## tetragonal PdIn2 [I4/mcm, no. 140]
r2SCAN+SOC results
volume of the unit cell (12 atoms): 245.7 Å³
volume per atom: 20.47 Å³

## trigonal NiIn4C2 [P-3, no. 147]
r2SCAN results
volume of the conventional unit cell: 1215 Å³
number of atoms in the cell: 63

## rhombohedral CdHfN2 [R-3m, no. 166]
GAM results
conventional cell volume (hexagonal axes, Z = 3): 158.6 Å³

## tetragonal ScHf2AuN [P4/mmm, no. 123]
r2SCAN results
cell volume (Z = 1): 83.75 Å³

## MgCr4O8 [F-43m]
MACE-MPA-0 (machine-learned potential) results
cell volume: 584.3 Å³
number of formula units Z: 4

## monoclinic K8FeW3O16 [P2/m, no. 10]
r2SCAN+U results
volume of the unit cell: 1000 Å³
number of formula units Z: 2

## monoclinic Mg31SnTe24S8 [Cm, no. 8]
HSEsol results
volume of the unit cell (128 atoms): 3886 Å³

## LuSe2 [Pmmn]
r2SCAN results
unit-cell volume (Z = 2): 131.7 Å³
volume per atom: 21.95 Å³